compound & symmetry & functional & result \\
\hline
Sc$_4$MgPdAl$_2$ & R-3m, No. 166 & r2SCAN & plasma frequency 2.60 eV; rms Fermi velocity 3.48 ×10⁵ m/s; resistivity times mean free path 26.5 ×10⁻¹⁶ Ω m²; lowest plasma frequency 2.54 eV; highest plasma frequency 2.70 eV; resistivity times mean free path along best axis 25.0 ×10⁻¹⁶ Ω m² \\
LaZrZn$_2$ & P4/mmm, No. 123 & r2SCAN & plasma frequency 3.43 eV; rms Fermi velocity 3.75 ×10⁵ m/s; resistivity times mean free path 17.5 ×10⁻¹⁶ Ω m²; lowest plasma frequency 2.47 eV; highest plasma frequency 3.82 eV; resistivity times mean free path along best axis 14.5 ×10⁻¹⁶ Ω m² \\
Y$_2$GeS & I4$_1$/amd, No. 141 & r2SCAN & plasma frequency 1.94 eV; rms Fermi velocity 5.12 ×10⁵ m/s; resistivity times mean free path 69.6 ×10⁻¹⁶ Ω m²; lowest plasma frequency 1.92 eV; highest plasma frequency 2.00 eV; resistivity times mean free path along best axis 65.5 ×10⁻¹⁶ Ω m² \\
ScTi$_3$Fe$_8$ & R3m, No. 160 & r2SCAN & plasma frequency 3.43 eV; rms Fermi velocity 3.41 ×10⁵ m/s; resistivity times mean free path 15.3 ×10⁻¹⁶ Ω m²; lowest plasma frequency 3.34 eV; highest plasma frequency 3.47 eV; resistivity times mean free path along best axis 14.9 ×10⁻¹⁶ Ω m² \\
La8RhIr3Au4 & R-3m & r2SCAN & plasma frequency 3.17 eV; rms Fermi velocity 5.04 ×10⁵ m/s; resistivity times mean free path 27.0 ×10⁻¹⁶ Ω m²; lowest plasma frequency 3.03 eV; highest plasma frequency 3.43 eV; resistivity times mean free path along best axis 22.4 ×10⁻¹⁶ Ω m² \\
Ba3Mg3Sn8 & Immm & r2SCAN & plasma frequency 3.21 eV; rms Fermi velocity 5.91 ×10⁵ m/s; resistivity times mean free path 29.8 ×10⁻¹⁶ Ω m²; lowest plasma frequency 2.15 eV; highest plasma frequency 3.82 eV; resistivity times mean free path along best axis 20.7 ×10⁻¹⁶ Ω m² \\
FeCuSb & P4/nmm, No. 129 & r2SCAN & plasma frequency 5.09 eV; rms Fermi velocity 6.39 ×10⁵ m/s; resistivity times mean free path 14.2 ×10⁻¹⁶ Ω m²; lowest plasma frequency 3.96 eV; highest plasma frequency 5.57 eV; resistivity times mean free path along best axis 11.6 ×10⁻¹⁶ Ω m² \\
CoNb3Te8 & P-6m2 & r2SCAN+rVV10 & plasma frequency 2.13 eV; rms Fermi velocity 3.12 ×10⁵ m/s; resistivity times mean free path 36.6 ×10⁻¹⁶ Ω m²; lowest plasma frequency 0.72 eV; highest plasma frequency 2.56 eV; resistivity times mean free path along best axis 25.3 ×10⁻¹⁶ Ω m² \\
SnSbSe4 & P2/m & r2SCAN+rVV10 & plasma frequency 2.57 eV; rms Fermi velocity 4.37 ×10⁵ m/s; resistivity times mean free path 34.2 ×10⁻¹⁶ Ω m²; lowest plasma frequency 1.54 eV; highest plasma frequency 3.16 eV; resistivity times mean free path along best axis 22.4 ×10⁻¹⁶ Ω m² \\
V$_2$WMo & Fm-3m, No. 225 & r2SCAN & plasma frequency 7.73 eV; rms Fermi velocity 6.80 ×10⁵ m/s; resistivity times mean free path 6.21 ×10⁻¹⁶ Ω m² \\
Sc$_5$Pt$_4$Au & P4/mmm, No. 123 & r2SCAN & plasma frequency 6.13 eV; rms Fermi velocity 6.79 ×10⁵ m/s; resistivity times mean free path 9.27 ×10⁻¹⁶ Ω m²; lowest plasma frequency 4.76 eV; highest plasma frequency 6.71 eV; resistivity times mean free path along best axis 8.05 ×10⁻¹⁶ Ω m² \\
AuSb$_3$ & R-3m, No. 166 & r2SCAN+rVV10 & plasma frequency 8.81 eV; rms Fermi velocity 12.9 ×10⁵ m/s; resistivity times mean free path 8.81 ×10⁻¹⁶ Ω m²; lowest plasma frequency 8.60 eV; highest plasma frequency 9.21 eV; resistivity times mean free path along best axis 8.35 ×10⁻¹⁶ Ω m² \\